Computed values

We ran hybrid DFT (HSE06) on ScAlNAs [R3m] and found that its cell volume V (hexagonal axes) is 429.9 Å³ and its number of atoms in the cell is 24.

When HfSnO4 [I41/a] is calculated with r2SCANh, the unit cell volume is 269.5 Å³ and the number of formula units Z is 4.

We ran DFT (r2SCAN) on layered perovskite Sr2MoO4 [I4/mmm] and found that its volume of the unit cell (Z = 2) is 196.0 Å³ and its volume per atom is 14.00 Å³.

When Mg2AuInS4 [Pmm2] is calculated with AM05, the unit cell volume is 191.3 Å³, the number of atoms in the cell is 8 and the volume per atom is 23.92 Å³.